PBEsol gives Sc3As2Te (P63/mmc) a volume of the conventional unit cell of 255.7 Å³, a number of atoms in the cell of 12 and a volume per atom of 21.31 Å³. r2SCAN+rVV10 predicts that Y6OsBr10 (P-1) has a volume of the conventional unit cell of 526.5 Å³ and a number of atoms in the cell of 17. r²SCAN gives PX-phase lead titanate a volume of the conventional unit cell of 589.1 Å³, a number of atoms in the cell of 40 and a volume per atom of 14.73 Å³. PBEsol gives cubic BaTiO3 (Pm-3m) a volume of the conventional unit cell (5 atoms) of 62.97 Å³. GFN1-xTB (tight binding) gives MoCoNi2Si5 (Imm2) a volume of the conventional unit cell (18 atoms) of 278.4 Å³. MACE-MPA-0 (machine-learned potential) gives AgCa2GaTe4 (I-42m) a volume of the conventional unit cell of 618.2 Å³ and a number of atoms in the cell of 16. r²SCAN gives CrMoC2 (P-6m2) a volume of the conventional unit cell (4 atoms) of 37.32 Å³ and a volume per atom of 9.330 Å³. r²SCAN gives Zr2MoIn (Fm-3m) a volume of the conventional unit cell (Z = 4) of 325.3 Å³ and a volume per atom of 20.33 Å³. HSE06 predicts that Cr3Co4Sn2 (P-3m1) (remark: not the ground state; doubtful) has a volume of the conventional unit cell of 131.4 Å³ and a number of formula units Z of 1. PET-MAD-S 1.6 (machine-learned potential) predicts that YLu3C2F4 (Cm) has a volume of the conventional unit cell of 301.6 Å³ and a number of formula units Z of 2. PBE gives In2AlGaSe6 (Cm) a volume of the conventional unit cell of 507.6 Å³ and a number of formula units Z of 2. r²SCAN predicts that MgPb3S4 (R-3m) has a volume of the conventional unit cell (hexagonal axes, Z = 3) of 583.8 Å³. PBEsol predicts that LuTiSbO6 (P312) has a volume of the conventional unit cell of 108.9 Å³, a number of formula units Z of 1 and a volume per atom of 12.10 Å³. r²SCAN gives Ru2CuAl6 (C2/c) a volume of the conventional unit cell (Z = 4) of 591.3 Å³. HSE06 gives AgCu2AsS4 (Pmn2_1) a volume of the conventional unit cell of 317.3 Å³, a number of formula units Z of 2 and a volume per atom of 19.83 Å³. r2SCAN+U predicts that inverse spinel nickel gallate (Imma) has a volume of the conventional unit cell (28 atoms) of 282.5 Å³. PET-OMAD-S (machine-learned potential) gives SrCuS2 (Cmcm) a volume of the conventional unit cell (Z = 4) of 354.8 Å³. r²SCAN gives γ-Nb4N3 (I4/mmm) a volume of the conventional unit cell (Z = 2) of 166.5 Å³. GFN1-xTB (tight binding) gives zinc blende beryllium selenide (F-43m) a volume of the conventional unit cell (Z = 4) of 136.1 Å³. MS-B86bl gives lead selenide (PbSe) (Pm-3m) a volume of the conventional unit cell (Z = 1) of 53.20 Å³. PBEsol predicts that Si2GeSn (Pmm2) has a volume of the conventional unit cell of 190.6 Å³ and a number of formula units Z of 2. r2SCAN+rVV10 predicts that NaGeCl3 (R3c) has a volume of the conventional unit cell (hexagonal axes) of 835.8 Å³ and a number of atoms in the cell of 30. Stillinger-Weber (force field) predicts that Hg4S3Se (Pmn2_1) has a volume of the conventional unit cell of 413.5 Å³ and a number of formula units Z of 2. MACE-MPA-0 (machine-learned potential) predicts that TaMoCo4 (F-43m) has a volume of the conventional unit cell (24 atoms) of 297.6 Å³.